First-principles data

1. YbMn2As2 in P-3m1: DFT-r2SCAN total solar absorptance of an opaque surface 65 %, VLT (10 nm film) 39 %, hyperbolic bandwidth 0.00 eV, mean interband ε″ (800–2500 nm) 8.3
2. Rh2ZnGa in P4/mmm, no. 123: DFT-r2SCAN average atomic basin volume of rhodium from Bader analysis 16.2 Å^3, average atomic basin volume of zinc from Bader analysis 10.6 Å^3, average atomic basin volume of gallium from Bader analysis 10.5 Å^3